Calculated properties

1. fluorite-type PtGa2, (211) facet: DFT-r2SCAN E_vac − E_F 4.5 eV
2. C24H32CuN8O4S2 [P-1, triclinic]: r²SCAN+rVV10 shifted to the HSE06 gap real part of the refractive index at 589 nm with the electric field 19° off the b axis 1.64, refractive index for 589 nm light polarised at an angle of 43° to the a-axis 1.72, n(589 nm) at 42° from c 1.86